When TaCr7 [I4/mmm, no. 139] (under an applied pressure of 6 GPa) is calculated with r²SCAN, the calculated band gap Eg is 0.00 eV.

When In4Al3P2Sb5 [R3m, no. 160] is calculated with r2SCAN+rVV10, the calculated band gap Eg is 0.00 eV.

When Cs3Cu2O4 [Cmcm] is calculated with r²SCAN, the c-axis hole mass mh,c is 7.5 m0.

When Ta2NiAl3 [R-3m, no. 166] is calculated with r²SCAN, the electronic DOS at the Fermi energy is 0.47 per eV per atom.

When Ge2MoF8 [P-1, no. 2] is calculated with HSE, the calculated smallest direct band-gap energy Eg,dir is 2.30 eV.

When Ta2NbAu2 [I4/mmm] is calculated with r²SCAN, the mean Ta Bader volume is 16.2 Å³, the mean Nb Bader volume is 16.2 Å³ and the mean Au Bader volume is 19.7 Å³.

We ran LDA on Pt2Cu3 [R-3m, no. 166] and found that its formation energy from the elements is -0.11 eV atom⁻¹.

When Rb4Au2IBr [P2/m] is calculated with r2SCAN + SOC, the valence-band spin splitting is 0.00 meV, the valence-band spin-splitting constant is 0.00 eV Å, the conduction-band spin splitting is 0.00 meV and the spin-splitting parameter α of the conduction band is 0.00 eV Å.

We ran r2SCAN+U on Li3Hf2V3O10 [P-1] and found that its mass density is 5.66 g cm⁻³ and its E_hull (compound itself excluded from the hull) is 108 meV per atom.

We ran r²SCAN on FePd8 [I4/mmm, no. 139] (spin-unpolarized) and found that its unit-cell edge length a is 8.236 Å, its lattice parameter c is 3.845 Å, its mass density is 11.55 g cm⁻³ and its ⟨dNN⟩ is 2.689 Å.

We ran r²SCAN on ordered Al2CS0.5Se0.5 [I-4, no. 82] ([100], [001] shear strain component = +5.4%) (remark: without LO-TO splitting) and found that its highest Γ-point phonon frequency is 767 cm⁻¹.

When V 2p core electrons in A15 V3Ir (reference: vanadium, in space group 229) is calculated with r²SCAN, the core-electron binding energy (CEBE) measured from the Fermi level is 512.74 eV, the core-level shift is 0.64 eV, the initial-state core-level shift is 0.56 eV and the core-hole screening contribution to the binding energy shift is 0.08 eV.

When a tin-on-indium substitution in a-InGaZnO (atomic ratio In:Ga:Zn:O = 14.3:14.3:14.3:57.1) (mean over sites) is calculated with HSE (remark: this method failed its lab check; a learned potential made the glass; only 3 of 6 sites gave a value; often metastable), the charge-state transition level (+1/0) referenced to the VBM is 3.51 eV and the charge-state transition level (+1/0) under the CBM is -0.76 eV.

When VMoCr14 [Cmmm, no. 65] is calculated with r²SCAN, the V magnetic moment is -1.73 Bohr magnetons and the Mo magnetic moment is -1.03 Bohr magnetons.

We ran r²SCAN on the neutral point defect Va_Ga in BaLaGaO4 [P2_12_12_1, no. 19] (Ga-rich conditions) and found that its defect formation energy without geometry optimisation is 9.28 eV and its ΔM_net is 1 Bohr magnetons.

When LaCo2Si [R-3m] is calculated with GGA-PBEsol, the frequency of the lowest Γ-point optical mode (negative values denote imaginary frequencies) is 83.37 cm⁻¹.